First-principles data

When ZrTa2Al4 (I4/mmm, #139) is calculated with EAM (force field), the conventional cell volume (Z = 2) is 256.6 Å³. When 3R-MoSSe is calculated with PBE+D3(BJ), the cell volume V (hexagonal axes, 9 atoms) is 164.4 Å³. When NbNiAl2 (P4/mmm) is calculated with r²SCAN, the cell volume V (4 atoms) is 56.56 Å³. We ran PBEsol on BaCaPdO4 (P2/m) and found that its volume of the unit cell is 114.5 Å³ and its number of atoms in the cell is 7.